Computed values

* D019 Ni3Sn: DFT (PBEsol) cell volume V 99.36 Å³, number of formula units Z 2
* Y2Cu2Sn (Cmmm, orthorhombic): DFT (r2SCAN) cell volume V 212.3 Å³, number of formula units Z 2
* SrAg4Ga8 (I4/mmm, tetragonal): DFT (r2SCAN) cell volume V 484.4 Å³, number of atoms in the cell 26
* CoGe15Te8Se8 (P1): DFT (r2SCAN) cell volume V 827.5 Å³, number of atoms in the cell 32
* spinel CdV2O4: DFT (r2SCAN) cell volume V (56 atoms) 655.2 Å³, volume per atom 11.70 Å³
* Mg3ZnSi2O8 (R-3m, rhombohedral): rigid-ion Morse (force field) cell volume V (hexagonal axes) 403.3 Å³, number of formula units Z 3, volume per atom 9.603 Å³
* WSeBr4 (Cm): r2SCAN+rVV10 cell volume V (24 atoms) 716.2 Å³
* V14WMo (Cmmm, orthorhombic): DFT (r2SCAN) cell volume V (32 atoms) 438.1 Å³
* HfZrV2Si4 (Pm, monoclinic): PET-OMat-S (machine-learned potential) cell volume V (8 atoms) 122.3 Å³
* Ge3Si (Pmma, orthorhombic): DFT (r2SCAN) cell volume V 176.6 Å³, number of formula units Z 2
* HfO2 (C2/m, monoclinic): vdW-DF-C09 cell volume V 258.4 Å³, number of formula units Z 6
* NbMo5 (C2/m, monoclinic): r2SCAN+SOC cell volume V 191.6 Å³, number of atoms in the cell 12, volume per atom 15.97 Å³
* MgCdZn2O4 (P3m1, trigonal): MACE-MPA-0 (machine-learned potential) cell volume V 107.3 Å³, number of atoms in the cell 8, volume per atom 13.42 Å³
* NaAgCrO4 (I-4): PET-MAD-S 1.6 (machine-learned potential) cell volume V 240.3 Å³, number of formula units Z 2
* GeSi2 (I-4m2): PET-MAD-S 1.6 (machine-learned potential) cell volume V 251.7 Å³, number of atoms in the cell 12, volume per atom 20.97 Å³
* TaIr4Ga3 (I4/mmm): DFT (PBEsol) cell volume V 229.4 Å³, number of atoms in the cell 16, volume per atom 14.34 Å³